At the r2SCAN+rVV10 level, Zr4PtCu in P4/mmm shows a unit cell volume of 117.2 Å³ and a number of formula units Z of 1. According to SG4, V5Cu in Cmmm has a unit cell volume (Z = 2) of 153.2 Å³. At the MACE-MPA-0 (machine-learned potential) level, SrFe2HfO6 in R32 shows a conventional cell volume (hexagonal axes, Z = 3) of 354.5 Å³ and a volume per atom of 11.82 Å³. At the rVV10 level, AlB2N3 in P3m1 shows a conventional cell volume (Z = 2) of 108.6 Å³. According to SCAN, K4ZnP2 in R-3m has a volume of the conventional unit cell (hexagonal axes, 21 atoms) of 709.1 Å³. At the DFT-r2SCAN level, Be5CN2 in P6_3mc shows a volume of the unit cell of 109.8 Å³ and a number of formula units Z of 2. According to PET-OMat-S (machine-learned potential), Rb2CdPb in Cmcm has a conventional cell volume of 723.3 Å³ and a number of formula units Z of 4. According to DFT-r2SCAN, Mg2HfO4 in C2/m has a unit-cell volume (Z = 2) of 178.5 Å³. At the r2SCAN+rVV10 level, Ni2SeS3 in P-3m1 shows a conventional cell volume of 194.3 Å³ and a number of formula units Z of 2. According to DFT-HSE06, TaW2MoSi8 in Pmmm has a cell volume V (Z = 1) of 163.1 Å³. At the SevenNet-0 (machine-learned potential) level, B4AlSb3As2 in Imm2 shows a cell volume V (Z = 2) of 364.4 Å³. At the DFT-PBE level, c-titanium disulfide shows a cell volume of 946.0 Å³ and a number of atoms in the cell of 48. At the MACE-MPA-0 (machine-learned potential) level, Ga2LuAlO6 in R3 shows a unit-cell volume (hexagonal axes) of 315.8 Å³ and a number of atoms in the cell of 30. According to DFT-r2SCAN, Ag5Pb2O6 in P-31m has a unit cell volume (13 atoms) of 198.1 Å³ and a volume per atom of 15.24 Å³. According to PET-OMat-S (machine-learned potential), ZrSnO4 in I-4m2 has a cell volume V of 174.1 Å³ and a number of formula units Z of 2. At the revTPSS level, InSnSb in F-43m shows a volume of the unit cell (Z = 4) of 360.5 Å³ and a volume per atom of 30.04 Å³.